Calculated properties

When GdCuS2 (gadolinium copper sulfide) (P2_1/c, no. 14) (T = 300 K) is calculated with r2SCAN, the lattice contribution to the thermal conductivity parallel to a is 1.8 W/(m·K), the b-axis lattice thermal conductivity is 2.1 W/(m·K) and the κ_lat (c axis) is 1.8 W/(m·K).
We ran r²SCAN+rVV10 on BaGd2S4 (barium gadolinium sulfide) (Pnma, no. 62) and found that its RMS atomic displacement (S, a axis, 298 K) is 0.096 Å, its square root of the b-axis mean-square displacement of S at 298 K is 0.087 Å and its r.m.s. amplitude of thermal vibration of S along the c-axis at T = 298 K is 0.094 Å.
When holes in BaCaGeS4 (P21/m) is calculated with HSE06 + SOC, the thermoelectric power (TEP) at 900 K with doping of 1e+18 per cubic centimetre is 694 μV K⁻¹, the thermoelectric power (TEP) at 900 K with doping of 1e+19 per cubic centimetre is 496 μV K⁻¹, the thermoelectric power (TEP) at 900 K with doping of 1e+20 per cubic centimetre is 299 μV K⁻¹ and the thermoelectric power (TEP) at 900 K with doping of 1e+21 per cubic centimetre is 113 μV K⁻¹.
When CaSc2HfO6 (calcium scandium hafnium oxide) (R3, no. 146) is calculated with r2SCAN, the E_hull is 49 meV atom⁻¹, the atomisation energy per atom is 7.06 eV per atom, the mass per unit volume is 5.40 g/cm³ and the ΔEf with SOC is -3.705 eV per atom.
We ran r²SCAN+rVV10 on Fr3LaCl6 (francium lanthanum chloride) (P4_2/m, no. 84) and found that its E_hull is 8 meV atom⁻¹, its mass per unit volume is 4.67 g/cm³ and its ΔEf with SOC is -2.528 eV per atom.
We ran r²SCAN+rVV10 on Mg3TeSe2 (Cc, no. 9) (T = 300 K) and found that its upper cut-off frequency enclosing 50% of the integrated spectral thermal conductivity κ(ω) for 100 nm grains is 54 cm⁻¹ and its upper cut-off frequency enclosing 90% of the integrated spectral thermal conductivity κ(ω) for 100 nm grains is 107 cm⁻¹.
When the La-Rh-Zn compound La3Rh2Zn4 (C2/m, no. 12) is calculated with r2SCAN, the hyperbolic window width is 0.00 eV and the average interband ε₂ between 800 and 2500 nm is 45.
When Rb2Li2ZrS4 (rubidium lithium zirconium sulfide) (C2/m, no. 12) is calculated with r2SCAN, the first-neighbor distance r(Li–S) is 2.36 Å, the first-neighbor distance r(Zr–S) is 2.58 Å and the first-neighbor distance r(Rb–S) is 3.37 Å.
We ran HSE06 + SOC on p-type transport in Cu3NbSeS3 (R3m, no. 160) and found that its maximum PF/τ at room temperature is 13 ×10¹⁰ W/(m K² s), its maximum PF/τ at 600 K is 36 ×10¹⁰ W/(m K² s) and its maximum PF/τ at 900 K is 54 ×10¹⁰ W/(m K² s).
When Nb0.67Ta0.33Ox glass is calculated with r²SCAN+rVV10 (remark: a learned potential made the glass), the mean Born effective charge (BEC) on niobium atoms is 6.18 e, the mean Born effective charge (BEC) on oxygen atoms is -2.50 e and the mean Born effective charge (BEC) on tantalum atoms is 6.39 e.
We ran r²SCAN+U+rVV10 shifted to the HSE06 gap on FrWCl6 (C2/c) and found that its calculated blueshift of the absorption onset from the bandgap is 0.20 eV, its direct absorption onset at α = 10 μm⁻¹ is 2.68 eV, its α_direct at λ = 589 nm is 0.40 per μm and its maximum theoretical PV efficiency for a 0.5-micrometer-thick absorber (direct absorption only) is 15.0 %.
When the Zr-Au compound Zr3Au4 (I4/mmm, no. 139) is calculated with r2SCAN (remark: metallic, and in good metals electrons carry most of the heat), the ratio of bulk to shear moduli (K/G) is 2.51, the speed of sound (longitudinal) is 4.18 km/s, the transverse speed of sound is 2.13 km/s, the mean sound velocity vm is 2.39 km/s, the Debye temperature is 265 K and the amorphous limit of the lattice thermal conductivity is 0.65 W/(m·K).
We ran LDA on a P_S center (next to 3 Ba and 3 Pb) in BaPb2S3 (barium lead sulfide) (P-3m1, no. 164) (doped with 16.7% phosphorus) (remark: doubtful) and found that its total spin moment per cell is 0.000 μ_B and its maximum atom-resolved spin moment is 0.000 μ_B.
We ran optPBE-vdW on a neutral Vac_N center (next to 4 Hf and 2 W) in HfW3N2 (hafnium tungsten nitride) (P4mm, no. 99) (simulation box of 24 atoms) and found that its density of states N(E) averaged over approximately EF ± 0.4 eV is 0.419 states/eV per atom.
We ran HSE06 on RbTlPaCl6 (rubidium thallium protactinium chloride) (P-31c, no. 163) and found that its calculated minimum direct energy gap is 3.34 eV.
When the (110) face of Ti-Pd compound Ti2Pd3 (Cmcm, no. 63) (13.3 Å thin film) is calculated with r2SCAN, the work function Φ is 3.95 eV.
When Mg2CdZn3S6 (magnesium cadmium zinc sulfide) (P3m1, no. 156) is calculated with N12, the me* is 0.26 m_0.
When TlHPO3 (P2_1/c, no. 14) is calculated with r2SCAN, the conduction-band effective mass normal to the (001) plane is 0.38 m_0, the effective electron mass in the a direction is 1.4 m_0 and the electron effective mass along the b axis is 3.4 m_0.
We ran r²SCAN shifted to the HSE06 gap on Mg2As2O5 (P-1, no. 2) and found that its static refractive index n(0) is 1.86, its high-frequency dielectric constant is 3.45, its index of refraction n for 589 nm light is 1.90, its birefringence Δn at long wavelengths is 0.044, its birefringence at 589 nm is 0.052 and its Abbe number Vd is 30.
We ran PBEsol on RbKNa4H6 (rubidium potassium sodium hydride) (C2/m, no. 12) and found that its polycrystalline shear modulus in the Voigt-Reuss-Hill approximation is 12.61 GPa, its Hill Young's modulus EH is 30.62 GPa, its maximum zone-centre vibrational frequency of the computational cell is 916.7 cm⁻¹, its mixing energy relative to KNa2H3 and RbNa2H3 in the Immm structure is 1.272 meV atom⁻¹, its Poisson's ratio (Voigt–Reuss–Hill average) is 0.214 and its polycrystalline longitudinal elastic wave velocity vl is 4.439 km/s.
When a Hf_i center in t-HfO2 is calculated with r²SCAN with HSE06 band edges (remark: further charges may be stable), the ε(4+/3+) − Ev is 4.23 eV, the Ec − ε(4+/3+) is 2.14 eV, the ε(3+/2+) − Ev is 4.24 eV, the Ec − ε(3+/2+) is 2.13 eV, the ε(2+/+) − Ev is 4.65 eV and the Ec − ε(2+/+) is 1.72 eV.
When Sc2Zr4In3N3 (C2/c) is calculated with r2SCAN, the D(EF) is 0.25 per eV per atom.
When CoSn-type NiIn is calculated with r2SCAN, the per cent change in a-axis length for a unit-cell volume change of 1 per cent is 0.33 and the percent change in lattice parameter c per 1% change in volume is 0.33.
We ran r²SCAN+rVV10 on Cs5PdAs2 (cesium palladium arsenide) (P6_3/mmc, no. 194) and found that its product of resistivity and electron mean free path along the least favourable axis is 177 ×10⁻¹⁶ Ω m² and its transport spin polarisation is -99 %.
We ran r²SCAN + SOC on p-type transport in SrCa2PN (P4/mmm, no. 123) (remark: The undoped crystal's own electrons and holes change the coefficient by 10 μV/K or more up to 10¹⁸ per cm³ at 900 K, and the second set's often at heavier doping and lower temperature too. Those values hang on the gap, and on giving electrons and holes the same relaxation time. r2SCAN usually makes a gap too narrow. HSE06 gives these bands a gap of 1.17 eV) and found that its maximum PF/τ at room temperature with a Seebeck coefficient of at least 100 μV/K in magnitude is 2.7 ×10¹⁰ W/(m K² s) and its maximum PF/τ at 600 K with a Seebeck coefficient of at least 100 μV/K in magnitude is 16 ×10¹⁰ W/(m K² s).
When AlAsO3 (R-3, no. 148) is calculated with r²SCAN+rVV10 (remark: without LO-TO splitting), the maximum zone-center phonon frequency (no LO-TO splitting) is 810 cm⁻¹.
When MgCl2·H2O (Pnma) is calculated with r²SCAN+rVV10, the E_hull is 0.0 meV atom⁻¹, the atomisation energy per atom is 3.69 eV per atom and the mass per unit volume is 2.10 g/cm³.
When C16H12N2S (P-1, no. 2) is calculated with r²SCAN+rVV10 shifted to the HSE06 gap, the static refractive index n(0) is 1.84, the high-frequency dielectric constant is 3.37, the index of refraction n for 589 nm light is 1.89, the birefringence Δn at long wavelengths is 0.328, the birefringence at 589 nm is 0.385 and the Abbe number Vd is 20.
When AgCuPtO4 (C2/m) is calculated with r2SCAN (remark: without LO-TO splitting), the maximum zone-center phonon frequency (no LO-TO splitting) is 631 cm⁻¹.
When LaMgCu (Pmma) is calculated with r2SCAN, the plasma frequency is 2.97 eV, the vF,rms is 3.00 ×10⁵ m/s, the λ × ρ0 is 17.9 ×10⁻¹⁶ Ω m², the minimum plasma frequency is 2.69 eV, the largest intraband plasma frequency is 3.46 eV and the resistivity × MFP along the best axis is 13.4 ×10⁻¹⁶ Ω m².
When the Cu-Sn compound CuSn4 (I4/mmm, no. 139) is calculated with r2SCAN, the ε″ (interband, 3 eV) is 4.3 and the ε″ (interband, 5 eV) is 5.4.
When RbGa3P6O20 (C2221) is calculated with r2SCAN, the me* (DOS) is 0.55 m_0, the effective DOS Nc (T = 300 K) is 1e+19 cm⁻³, the energy separation to the next conduction band is 0.73 eV, the valence-band hole effective mass is 10 m_0, the hole DOS mass mdh is 11 m_0 and the NV (300 K) is 9e+20 cm⁻³.